DFT results

With r²SCAN with HSE06 band edges, we obtain for N on Si's site in MgSi2B12 (Pnma) (site 4c at 0.08 0.25 0.87) a N_unpaired (q = +1) of 0.00, a N_unpaired (q = 0) of 1 and a N_unpaired (q = -1) of 0.00.